First-principles data

Calculations on KFeP in P4/nmm with r²SCAN yield a cell volume (Z = 2) of 161.8 Å³.
Calculations on At2 H4 Li5 Rb1 in C222 with HSE yield a cell volume of 438.1 Å³ and a number of atoms in the cell of 24.
Calculations on O5 Si1 Sn1 Zn1 in Pnma with r²SCAN+rVV10 yield a cell volume (Z = 4) of 394.9 Å³.
With HSEsol, we obtain for Ir1 Mg4 Rh3 in R3̄m a cell volume (hexagonal axes) of 344.1 Å³ and a number of formula units Z of 3.
Calculations on Al2 B1 In1 N4 in P4̄2m with PW91 yield a cell volume of 83.57 Å³ and a number of formula units Z of 1.
With r²SCAN, we obtain for Mo3 Ta2 W1 in Amm2 a cell volume (12 atoms) of 196.1 Å³.
Calculations on C1 Cl2 N2 Zr4 in P3̄m1 with r²SCAN+D4 yield a cell volume of 138.9 Å³ and a number of formula units Z of 1.
With GGA-PBEsol, we obtain for Ni1 Pd1 Si5 Sr1 in Imm2 a cell volume of 261.0 Å³ and a number of atoms in the cell of 16.